{"compound": "BaCu", "space_group": "P6_3/mmc", "method": "rev-vdW-DF2", "unit cell volume (Z = 4) [Å³]": 276.1}
{"compound": "D03 Cu3Al", "method": "DFT-LDA", "unit cell volume (Z = 4) [Å³]": 183.3}
{"compound": "Nb3Cu", "space_group": "Pm-3n", "method": "DFT-LDA", "volume of the conventional unit cell [Å³]": 126.4, "number of formula units Z": 2}
{"compound": "Mn4Se3Te", "space_group": "Pmm2", "method": "MACE-MPA-0 (machine-learned potential)", "unit-cell volume [Å³]": 167.7, "number of formula units Z": 1}
{"compound": "Ag6AlBi", "space_group": "Pmm2", "method": "CHGNet 0.3.0 (machine-learned potential)", "volume of the conventional unit cell [Å³]": 155.9, "number of formula units Z": 1}
{"compound": "BaScO3", "space_group": "Pm-3m", "method": "r²SCAN", "cell volume (Z = 1) [Å³]": 72.95}
{"compound": "KSrRu3As3", "space_group": "P4/nmm", "method": "r²SCAN+rVV10", "conventional cell volume [Å³]": 331.7, "number of formula units Z": 2}
{"compound": "Mg4In2AsPN8", "space_group": "Pm", "method": "r²SCAN", "unit cell volume [Å³]": 197.0, "number of atoms in the cell": 16}
{"compound": "SnGeSbGaS5", "space_group": "P3m1", "method": "rVV10", "unit-cell volume [Å³]": 203.7, "number of atoms in the cell": 9}
{"compound": "ZrMoC2", "space_group": "P6_3/mmc", "method": "SG4", "unit cell volume [Å³]": 89.27, "number of atoms in the cell": 8}
{"compound": "Ni3Zn3Ge", "space_group": "R-3m", "method": "PET-OMat-S (machine-learned potential)", "volume of the conventional unit cell (hexagonal axes, Z = 3) [Å³]": 282.6}
{"compound": "TaSi3Ge4", "space_group": "Pm", "method": "r²SCAN", "unit-cell volume [Å³]": 181.2, "number of formula units Z": 1}
{"compound": "K2SeI4", "space_group": "I4/mmm", "method": "optB88-vdW", "cell volume V [Å³]": 589.3, "number of atoms in the cell": 14}
{"compound": "La4AsS2", "space_group": "Cmcm", "method": "r²SCAN+rVV10", "unit cell volume (Z = 4) [Å³]": 785.1}
{"compound": "Janus SnSSe", "space_group": "P3m1", "method": "SevenNet-0+D3(BJ) (machine-learned potential)", "unit cell volume (Z = 1) [Å³]": 69.71}
{"compound": "Sr2CuFeO6", "space_group": "Fm-3m", "method": "r²SCAN+U", "unit-cell volume [Å³]": 451.2, "number of atoms in the cell": 40, "volume per atom [Å³]": 11.28}